HSE06+D3 predicts that TeSe3O8 (space group Pm) (remark: doubtful: the cell and its end members may not have kept one structure) has a SeO2–TeO2 mixing energy (Pmc21 endmembers as reference) of -0.147 meV/atom.